Computed values

compound, space group, method, result
Ti2Co3NiSiGe3, P1, HSE06, unit cell volume (10 atoms) 132.6 Å³; volume per atom 13.26 Å³
TiGa7, Fm-3m, HSEsol, cell volume 519.2 Å³; number of formula units Z 4
tetragonal Sc2ZnAl, #123, HSEsol, unit cell volume (4 atoms) 73.98 Å³
tetragonal PbSnSe3, #127, GGA-PBEsol, unit cell volume (10 atoms) 275.7 Å³